SevenNet-l3i5 (machine-learned potential) gives RuMoCN (space group #186) a unit-cell volume (8 atoms) of 86.06 Å³ and a volume per atom of 10.76 Å³.